Calculated properties

Crystal  Space group  Method  Highest electromechanical coupling k² in the thickness-shear mode [%]  Maximum e31,f [C m⁻²]  Largest energy harvesting figure of merit e31,f²/ε [GPa]
YGd7O12  I2_12_12_1, #24  r²SCAN and HSE06  0.0  0.00  0